Simulation summary

CaZnGe [P63/mmc], dilute-limit Ga incorporation | r2SCAN (remark: it replaces Ge; with a chemical potential of -1.14 eV for the replaced atom) | dissolution energy from the elemental solute -0.60 eV
Rb2PdS2 [Immm] | r²SCAN+rVV10 | computed band gap E_g 1.32 eV